## AgCd2InS4 in I-42m, holes
PBEsol on HSE06 bands with spin–orbit coupling results
drift mobility at 300 K (a): 33 cm²/(V s)
drift mobility at 300 K (c): 53 cm²/(V s)

## alpha-rhombohedral boron, n-type conduction
PBEsol on HSE06 bands results
remark: The power factor isn't converged with the carriers' mesh of wavevectors
drift mobility at 300 K: 270 cm²/(V s)
weighted mobility at 300 K: 730 cm²/(V s)
diffusion coefficient at 300 K: 7.0 cm²/s
momentum relaxation time at 300 K: 120 fs
acoustic branches share of resistance to nearest 5 percent: 20
conductivity mass at 300 K: 0.80 m_e

## zinc blende boron phosphide, holes
PBEsol on HSE06 bands with spin–orbit coupling results
drift mobility at 300 K: 1100 cm²/(V s)
weighted mobility at 300 K: 940 cm²/(V s)
diffusion coefficient at 300 K: 28 cm²/s
momentum relaxation time at 300 K: 270 fs
acoustic branches share of resistance to nearest 5 percent: 55
conductivity mass at 300 K: 0.44 m_e

## chalcopyrite magnesium germanium arsenide, holes
PBEsol on HSE06 bands with spin–orbit coupling results
drift mobility at 300 K (a): 390 cm²/(V s)
drift mobility at 300 K (c): 890 cm²/(V s)